{"compound": "LiMgGa", "space_group": "P-62m", "method": "GGA-PBEsol", "cell volume V (Z = 3) [Å³]": 157.7}
{"compound": "gallium monotelluride", "space_group": "R3m", "method": "r2SCAN meta-GGA", "unit cell volume (hexagonal axes) [Å³]": 382.3, "number of atoms in the cell": 12, "volume per atom [Å³]": 31.86}
{"compound": "La3TiO6", "space_group": "P1", "method": "r2SCAN+U", "cell volume [Å³]": 1155, "number of formula units Z": 8, "volume per atom [Å³]": 14.44}
{"compound": "Rh2PtCuAl4", "space_group": "R-3m", "method": "PET-OMat-S (machine-learned potential)", "conventional cell volume (hexagonal axes, 24 atoms) [Å³]": 329.9, "volume per atom [Å³]": 13.75}
{"compound": "nickel(IV) oxide", "space_group": "Pnma", "method": "r2SCAN+U", "unit cell volume [Å³]": 107.9, "number of atoms in the cell": 12}
{"compound": "VPtS3Te", "space_group": "P3m1", "method": "r2SCAN+rVV10", "cell volume (6 atoms) [Å³]": 126.0}
{"compound": "rock-salt uranium monoantimonide", "method": "HSE06 hybrid DFT", "cell volume V (Z = 4) [Å³]": 260.5}
{"compound": "Sr8Ta15PO48", "space_group": "P1", "method": "HSEsol", "cell volume V (Z = 1) [Å³]": 909.4}
{"compound": "LaThW2B8", "space_group": "Amm2", "method": "r2SCAN meta-GGA", "unit cell volume (Z = 2) [Å³]": 275.2}
{"compound": "Mo3Pt2", "space_group": "P63/mmc", "method": "GGA-PBEsol", "unit cell volume [Å³]": 177.2, "number of formula units Z": 2}
{"compound": "Si2GeC", "space_group": "P-4m2", "method": "GGA-PBEsol", "unit cell volume (4 atoms) [Å³]": 59.64}
{"compound": "CrCo3", "space_group": "Pm-3m", "method": "DFT-LDA", "cell volume (4 atoms) [Å³]": 39.39}
{"compound": "cubic caesium tin bromide", "space_group": "Pm-3m", "method": "GGA-PBEsol", "unit cell volume [Å³]": 190.4, "number of formula units Z": 1}
{"compound": "SmMnB4", "space_group": "Pbam", "method": "GGA-PBE", "cell volume V (Z = 4) [Å³]": 239.3}
{"compound": "Cu2CdSiS3Te", "space_group": "Cm", "method": "GGA-PBEsol", "unit-cell volume (16 atoms) [Å³]": 330.4}
{"compound": "Ta3Al4", "space_group": "Immm", "method": "PET-OMat-S (machine-learned potential)", "cell volume [Å³]": 232.7, "number of formula units Z": 2}